Calculations on tantalum on the zinc site in ZnTaO$_3$F (No. 2) with r2SCAN with HSE06 band edges (remark: further charges may be stable) yield a unpaired electrons (charge +3) of 0.00, a unpaired electrons (charge +1) of 0.00, a unpaired electrons (charge 0) of 1 and a unpaired electrons (charge -1) of 0.00.
With AM05, we obtain for YZrP (No. 69) a density of states within about 0.4 eV of the Fermi level of 0.804 states/eV per atom.
With r2SCAN, we obtain for Ca2MgAl2 (Immm) an electrons per atom (filled shells, Al 3p) of 3.1 and a band centre from the Fermi level (filled shells, Al 3p) of -1.89 eV.
With r2SCAN, we obtain for W6Ni6C (Fd-3m) an interband ε2 (0.5 eV) of 136, an interband ε2 (0.75 eV) of 94, an interband ε2 (1 eV) of 57, an interband ε2 (1.25 eV) of 48, an interband ε2 (1.5 eV) of 39 and an interband ε2 (2 eV) of 29.
With r2SCAN, we obtain for Hf$_2$Zr$_3$Al (No. 26) a width of hyperbolic range of 0.00 eV and a mean interband ε2 from 800 to 2500 nm of 46.
With r2SCAN+rVV10 shifted to the HSE06 gap, we obtain for C$_8$H$_5$N$_5$ (No. 2) a refractive index at long wavelengths of 1.75, an electronic permittivity of 3.05, a refractive index at 589 nm of 1.79, a birefringence at long wavelengths of 0.364, a birefringence at 589 nm of 0.401 and a Abbe number of 22.
Calculations on a nitrogen atom occupying an oxygen lattice site in In$_7$GaO$_{12}$ (No. 15) (site 8f at 0.1 0.13 0.74) with r2SCAN with HSE06 band edges yield a unpaired electrons (charge +3) of 2, a unpaired electrons (charge +2) of 1, a unpaired electrons (charge +1) of 0.00, a unpaired electrons (charge 0) of 1 and a unpaired electrons (charge -1) of 0.00.
Calculations on HfFe5 (F-43m) (-2% biaxial strain in the (001) plane) with r2SCAN yield a volume of 13.0 Å³/atom.